V₂Mo₃ (R-3m, rhombohedral) | HSE06 | unit cell volume (hexagonal axes, 15 atoms) 216.0 Å³
PtGe₃ (R-3m, rhombohedral) | r2SCAN | unit-cell volume (hexagonal axes, 144 atoms) 2854 Å³
VCr₂C₂ (Cmcm, orthorhombic) | r2SCAN | unit-cell volume 192.4 Å³ | number of atoms in the cell 20 | volume per atom 9.620 Å³
tungsten carbide (WC) (Fm-3m, cubic) | r²SCAN+rVV10 | unit cell volume (Z = 4) 82.72 Å³ | volume per atom 10.34 Å³
TiC3O8 (Cmmm) | MACE-MPA-0 (machine-learned potential) (remark: doubtful: it relaxed to a cell whose proportions differ from the given one's by over 8%) | volume of the conventional unit cell 241.8 Å³ | number of atoms in the cell 24 | volume per atom 10.07 Å³
Ca₂ScNbO₆ (P4/mmm, tetragonal) | PET-OMAD-S (machine-learned potential) | unit cell volume (10 atoms) 127.4 Å³ | volume per atom 12.74 Å³
Y₂CuGe₄ (Amm2, orthorhombic) | r2SCAN | unit cell volume (Z = 2) 275.2 Å³
In₄AsBi₃ (P-43m, cubic) | r²SCAN+D3(BJ)+SOC | unit cell volume 283.7 Å³ | number of atoms in the cell 8 | volume per atom 35.46 Å³